Computed values

Within DFT-PBEsol, TaNb<sub>5</sub>Cd<sub>3</sub>Ag (Amm2, no. 38) is found to have a density of states within about 0.4 eV of the Fermi level of 0.641 states/eV per atom, a shear modulus (Hill average) of 52.54 GPa, a Young's modulus (Hill average) of 139.1 GPa, a highest zone-centre vibration of the computed cell of 228.8 cm⁻¹, an energy of mixing from Ta6Cd3Ag and Nb6Cd3Ag in the Amm2 structure of -2.062 meV/atom and a Poisson's ratio (Hill average) of 0.324.

Within DFT-r2SCAN, a freestanding sheet of Ti<sub>2</sub>MnTe<sub>6</sub> is found to have a density of states within about 0.4 eV of the Fermi level of 0.441 states/eV per atom, a spin polarisation near the Fermi level of -2.00 % and a largest spin moment on one atom of 3.179 μB.

Within DFT-r2SCAN, a Pd substitutional on Rh (PdRh) (site 2 of 5) in MoFeRh<sub>14</sub> (P4/mmm, no. 123) (site fraction 1/28) (remark: doubtful) is found to have a density of states within about 0.4 eV of the Fermi level of 1.081 states/eV per atom, a spin polarisation near the Fermi level of 1.14 %, a net spin moment of the cell of 7.27 μB and a largest spin moment on one atom of 3.430 μB.

Yb<sub>9</sub>Si<sub>14</sub>Ge (R3, no. 146) was studied in DFT-PBEsol, where its density of states within about 0.4 eV of the Fermi level equals 3.124 states/eV per atom.

A neutral Cu vacancy (VCu) (next to 4 Cu, 4 Mo and 4 Pt) in Mo<sub>3</sub>Pt<sub>2</sub>Cu<sub>3</sub> (P-4m2, no. 115) (supercell of 32 atoms) was studied in DFT-HSE06, where its density of states within about 0.4 eV of the Fermi level equals 0.460 states/eV per atom.

Within DFT-r2SCAN, Ba<sub>2</sub>NiPtRu<sub>2</sub>Ge<sub>4</sub> (P-4m2, no. 115) (SL with (m, n) = (1, 1)) is found to have a density of states within about 0.4 eV of the Fermi level of 0.360 states/eV per atom.

ScCoZn (Imma, no. 74) was studied in MGGAC, where its density of states within about 0.4 eV of the Fermi level equals 0.759 states/eV per atom.

Within DFT-r2SCAN, a neutral Zr vacancy (VZr) in ZrTa<sub>3</sub>C<sub>4</sub> (R-3m, no. 166) (supercell of 32 atoms) is found to have a density of states within about 0.4 eV of the Fermi level of 0.264 states/eV per atom.